Calculated properties

TaNb₃As₄P₄ (space group P1, #1) by r²SCAN → mean distance from Ta to its 11 nearest neighbours 2.801 Å